{"formula": "hexagonal Fe2Rh3Sr", "sg": "P6/mmm, no. 191", "xc": "r²SCAN", "Im ε_inter at ħω = 0.5 eV": 61, "Im ε_inter at ħω = 0.75 eV": 39, "Im ε_inter at ħω = 1 eV": 37, "Im ε_inter at ħω = 1.25 eV": 46, "Im ε_inter at ħω = 1.5 eV": 38, "Im ε_inter at ħω = 2 eV": 28}
{"formula": "orthorhombic LaSe4Sn2", "sg": "Cmcm, no. 63", "xc": "r2SCAN+rVV10", "first-neighbor distance r(Sn–Se) [Å]": 2.82, "first-neighbor distance r(La–Se) [Å]": 2.96}
{"formula": "trigonal C2Ge2Sc3Zr", "sg": "P3m1, no. 156", "xc": "r²SCAN", "mean atomic volume [Å3/atom]": 16.6}
{"formula": "half-Heusler PtSbSc", "sg": "F-43m, no. 216", "case": "missing Sb atom, at the chemical potential limit most favorable to the defect", "xc": "r2SCAN with HSE06 band edges", "remark": "further charges may be stable", "defect formation energy at mid-gap [eV]": 3.09}